{"compound": "Sb2AsSe2", "space_group": "#12", "method": "HSE06 + spin-orbit coupling", "intrinsic conductivity per relaxation time σ/τ at 300 K along the least conductive axis [×10¹⁸ per Ω m s]": 0.0021, "intrinsic conductivity per relaxation time σ/τ at 600 K along the least conductive axis [×10¹⁸ per Ω m s]": 0.095, "intrinsic conductivity per relaxation time σ/τ at 900 K along the least conductive axis [×10¹⁸ per Ω m s]": 0.50}
{"compound": "AuTe2I", "space_group": "Pmma", "method": "r2SCAN + spin-orbit coupling", "remark": "The undoped crystal's own electrons and holes change the coefficient by 10 μV/K or more up to 10²⁰ per cm³ at 300 K, up to 10²⁰ at 600 K and up to 10²⁰ at 900 K, and the second set's often at heavier doping and lower temperature too. Those values hang on the overlap, and on giving electrons and holes the same relaxation time. r2SCAN can close a real gap. HSE06 gives these bands no gap", "σ_c/τ (undoped, 300 K) [×10¹⁸ per Ω m s]": 16, "σ_c/τ (undoped, 600 K) [×10¹⁸ per Ω m s]": 20, "σ_c/τ (undoped, 900 K) [×10¹⁸ per Ω m s]": 24}